Calculated properties

K2OsO4 (space group C2/m) | r2SCAN | cell volume per atom 18.1 Å^3/atom
HgCdO2 (space group R-3m), La on Hg's site, in equilibrium with the phases into which the crystal would decompose | r²SCAN with HSE06 band edges (remark: further charges may be stable) | defect formation energy at the valence band maximum (q = +1) 2.12 eV | defect formation energy at the valence band maximum (q = -1) 6.22 eV
VSe<sub>2</sub> contact to 1L-MoSe<sub>2</sub> | r²SCAN+rVV10 | ideal work of separation (unrelaxed) 0.358 J/m2 | interlayer spacing at the contact 3.227 angstrom | work function Φ of the contact 5.223 eV | vacuum-level shift ΔE<sub>vac</sub> upon sheet adsorption -0.187 eV
gold germanide (AuGe<sub>2</sub>) (space group C2/c, No. 15) | r2SCAN | cell volume per atom 22.4 Å^3/atom
film of crystalline Mo<sub>3</sub>TiC<sub>4</sub> on amorphous Al<sub>2</sub>O<sub>3</sub>, interfacial oxygen 7 nm⁻² | r²SCAN with HSE06 band edges (remark: a learned potential made the glass; doubtful) | Schottky barrier height for holes 3.465 eV
Nb<sub>2</sub>Co<sub>3</sub>Si Laves phase | r2SCAN | cell volume per atom 12.6 Å^3/atom
Mg4CuAg3Sb4 (space group I-4c2), (100) surface | r²SCAN+rVV10 (remark: may be polar) | surface energy 0.77 J/m2
neodymium molybdenum rhenium oxide (NdMoReO<sub>8</sub>) (space group P2<sub>1</sub>/c, No. 14) | r2SCAN (remark: 4f levels left out) | band gap pressure coefficient 61.0 meV/GPa | calculated hydrostatic deformation potential of the gap (dE_g/dlnV) -1.52 eV | calculated dE_g^dir/d ln V -1.56 eV | inverse volume compressibility 25.0 GPa